Simulation summary

crystal  space group  theory  result
NbThN₃  R3c, #161  DFT (r2SCAN)  ρ 9.09 g/cc; cohesive energy (E_coh) 6.94 eV atom⁻¹
CuCoTe₂O₆  P2₁/c, #14  DFT (r2SCAN)  ρ 6.48 g/cc; ΔE vs. competing phases 82 meV per atom; cohesive energy (E_coh) 4.02 eV atom⁻¹
CaSnN2  I-42d  DFT (r2SCAN)  ρ 4.91 g/cc; cohesive energy (E_coh) 4.29 eV atom⁻¹
LiI₃  P4₂/m, #84  DFT (r2SCAN)  ρ 3.55 g/cc; ΔE vs. competing phases 30 meV per atom; cohesive energy (E_coh) 2.00 eV atom⁻¹